Calculations on a (10-10) slab of 1:2 ordered perovskite barium calcium niobate (outermost layer a half-occupied layer of BaCaO, subsurface 2 O, from the bulk band edges) with HSE06 yield a surface electron affinity of 0.7 eV.
Calculations on a (010) slab of NaAuSe2 (space group P21/c, monoclinic) (4.2 Å thick film) with vdW-DF-cx yield a surface electron affinity of 3.5 eV.
With HSE06, we obtain for a (40-1) slab of SrSe2F10 (space group C2/c, monoclinic) (outermost layer a half-occupied layer of F, subsurface SeF, F, F, a half-occupied layer of F, Sr, 2 F, F, F, SeF, SeF, F, F, 2 F and Sr, from the bulk band edges) a surface electron affinity of 2.6 eV.
Calculations on an iodine atom occupying an astatine lattice site (2-fold site) in a sheet of LaAt3 (1 of 24 replaced) with HISS yield an electron affinity of 3.4 eV.
With r2SCAN, we obtain for a (110) slab of MgCdSi2As4 (space group I-4, tetragonal) (outermost layer As, subsurface CdSi, from the bulk band edges) a surface electron affinity of 3.8 eV.
Calculations on a (20-1) slab of Sr2In2O5 (space group C2/m, monoclinic) (outermost layer a half-occupied layer of O, subsurface Sr, from the bulk band edges) with HSE06 yield a surface electron affinity of 1.0 eV.
Calculations on the (001) surface of HfZrS6 (space group Pm) (ending in 2 S over Hf, from the bulk band edges) with HSE06 yield a surface electron affinity of 4.8 eV.
As measured, ZnO (P63mc) has a surface electron affinity of 4.17 eV (from conduction band minimum versus vacuum). With r2SCAN, we obtain for a (100) slab of zinc oxide (space group Pnma, orthorhombic) (14.2 Å thick film) a surface electron affinity of 4.6 eV.
With HSE06, we obtain for a (011) slab of Sr5Zr3F22 (space group P21212, orthorhombic) (outermost layer F, subsurface 2 F, F and F, from the bulk band edges) a surface electron affinity of 2.2 eV.
Calculations on the (100) surface of K4Na2Si6O15 (space group C2/c) (ending in half a plane of K over O, from the bulk band edges) with r2SCAN yield a surface electron affinity of 0.3 eV.
With r2SCAN, we obtain for a (1-10) slab of LaBN2 (space group P-1, triclinic) (outermost layer N, subsurface B2N, from the bulk band edges) a surface electron affinity of 1.8 eV.
Calculations on a (101) slab of Ba2YFe3O8 (space group P4/mmm, tetragonal) (outermost layer a half-occupied layer of O, subsurface O and BaFe, from the bulk band edges) with HSE06 yield a surface electron affinity of 2.1 eV.
Calculations on a (100) slab of Ga2Al3PAs4 (space group Imm2, orthorhombic) (8.0 Å thick film) with HSE06 yield a surface electron affinity of 4.0 eV.
With HSE06, we obtain for a (110) slab of CrTiTaO6 (space group P42nm, tetragonal) (outermost layer 3 O, subsurface Cr2Ti2Ta2O6, from the bulk band edges) a surface electron affinity of 4.7 eV.
Calculations on a (001) slab of KTb2CuS4 (space group Cmcm, orthorhombic) (outermost layer S, subsurface Tb, from the bulk band edges) with HSE06 (remark: 4f levels left out) yield a surface electron affinity of 3.8 eV.
With HSE06, we obtain for a (011) slab of α-Ba2ZrF8 (outermost layer F, subsurface Ba, F, F and 2 F, from the bulk band edges) a surface electron affinity of 0.2 eV.
With HSE06, we obtain for the (201) surface of Mg4MnO5 (space group C2/m) (ending in half a plane of Mn over O, from the bulk band edges) a surface electron affinity of 0.0 eV.
Calculations on a (011) slab of Pr6RuBr10 (space group P-1, triclinic) (outermost layer Br, subsurface Br (out of PrBr), Br, Pr, Pr (out of PrBr) and PrBr, from the bulk band edges) with r2SCAN+rVV10 (remark: 4f levels left out) yield a surface electron affinity of 3.7 eV.
With HSE06, we obtain for the (111) surface of CaCu2O4 (space group Pmna) (ending in O over Cu, from the bulk band edges) a surface electron affinity of 4.8 eV.
With r2SCAN+rVV10, we obtain for a (100) slab of MgCd2Se2S (space group Cmc21, orthorhombic) (outermost layer CdSe, subsurface MgS, from the bulk band edges) a surface electron affinity of 4.5 eV.
With r2SCAN, we obtain for the (100) surface of AgS2O6F2 (space group P21/c) (ending in O over SO, from the bulk band edges) a surface electron affinity of 7.9 eV.
Calculations on a (10-12) slab of Sr2CuAgAs2 (space group P-6m2, hexagonal) (outermost layer AgAs, subsurface 2 Sr, from the bulk band edges) with HSE06 yield a surface electron affinity of 2.5 eV.
With r2SCAN, we obtain for a (001) slab of La5Ir2O12 (space group C2/m, monoclinic) (outermost layer a half-occupied layer of Ir, subsurface 2 O, from the bulk band edges) a surface electron affinity of 5.0 eV.
Calculations on a (021) slab of SrNiRuO6 (space group C2, monoclinic) (outermost layer O, subsurface O and Ni, from the bulk band edges) with r2SCAN+U yield a surface electron affinity of 5.8 eV.
With r2SCAN, we obtain for a (001) slab of MgSi2O5 (space group Cmcm, orthorhombic) (19.2 Å thick film) a surface electron affinity of 3.4 eV.
With HSE06, we obtain for a (20-1) slab of Cu10Hg3Zn2Sn5S20 (space group C2, monoclinic) (outermost layer CuS (out of CuS2), subsurface Sn, CuS2 and Hg, from the bulk band edges) a surface electron affinity of 4.9 eV.
With HSE06, we obtain for a (10-11) slab of Co2Sn3Te3 (space group R-3, rhombohedral) (outermost layer a half-occupied layer of Sn2Te2, subsurface SnTe2, from the bulk band edges) a surface electron affinity of 4.0 eV.
With HSE06, we obtain for a (010) slab of BaAl4O7 (space group Pmn21, orthorhombic) (outermost layer 2 O, subsurface BaAl2, from the bulk band edges) a surface electron affinity of 2.0 eV.
Calculations on a (1-10) slab of BaCa(O2)2 (space group P-1, triclinic) (outermost layer O, subsurface BaCaO2, from the bulk band edges) with r2SCAN yield a surface electron affinity of 0.7 eV.
Calculations on a (0001) slab of La2MgVO6 (space group R-3, rhombohedral) (outermost layer Mg, subsurface LaO3, from the bulk band edges) with HSE06 yield a surface electron affinity of 0.3 eV.
With LDA, we obtain for Te substituting for Cl in a sheet of HfS2Cl2 (1 in 12) an electron affinity of 5.6 eV.
With r2SCAN+rVV10, we obtain for a (11-1) slab of Mg2Cd2Te3Se (space group C2, monoclinic) (outermost layer Mg, subsurface Te, from the bulk band edges) a surface electron affinity of 3.9 eV.